Simulation summary

Cu2CoSiO5 [C2/m] | r²SCAN+U | volume of the conventional unit cell (Z = 4) 411.8 Å³
Sc3NbP2 [Pmc21] | DFT-r2SCAN | volume of the conventional unit cell (12 atoms) 214.0 Å³ | volume per atom 17.83 Å³